First-principles data

Task: estimate the r2SCAN result for HfScY2P4 (P2/m, #10).
Answer: unit-cell volume 163.0 Å³ and number of atoms in the cell 8

Q: What does r²SCAN+rVV10 give for C2H7N3S (P21/c, #14)?
A: The unit cell volume (52 atoms) is 464.4 Å³ and the volume per atom is 8.930 Å³.

Q: What does LDA give for Al2S3 (R-3c)?
A: The cell volume (hexagonal axes, Z = 6) is 501.1 Å³.

Q: What does PBEsol give for V2TiHfO8 (C222, #21)?
A: The unit-cell volume is 277.8 Å³ and the number of atoms in the cell is 24.

Task: estimate the r2SCAN result for ScGa2Al3N6 (P1).
Answer: volume of the unit cell (Z = 1) 136.4 Å³

Task: estimate the r2SCAN result for SiGeO4 (I41md, #109).
Answer: volume of the conventional unit cell 205.0 Å³, number of formula units Z 4 and volume per atom 8.542 Å³

Q: What does PBE give for Cu2SrO2 (I41/amd)?
A: The conventional cell volume (20 atoms) is 303.9 Å³.

Task: estimate the r2SCAN result for W2TaN3 (P4/mmm, #123).
Answer: unit cell volume 70.98 Å³, number of atoms in the cell 6 and volume per atom 11.83 Å³

Q: What does r2SCAN give for Au5Rb (P6/mmm, #191)?
A: The cell volume is 131.9 Å³ and the number of formula units Z is 1.

Q: What does AM05 give for PdCu7 (Fm-3m)?
A: The cell volume (32 atoms) is 377.9 Å³.

Q: What does PET-OMat-S+D3(BJ) (machine-learned potential) give for Al2NP (R3m, #160)?
A: The volume of the conventional unit cell (hexagonal axes, Z = 3) is 177.4 Å³.

Task: estimate the r²SCAN+rVV10 result for antiperovskite ZnNi3C.
Answer: unit cell volume (Z = 1) 51.55 Å³